DFT results

Within r²SCAN, Cs2LiAlBi2 [Ibam] is found to have a band gap E_g neglecting spin-orbit coupling (r2SCAN) of 1.18 eV.
Within r2SCAN0, Sr2Ag2PAs [P-6m2] (at 3 GPa) is found to have a volume of 22.8 Å³ per atom.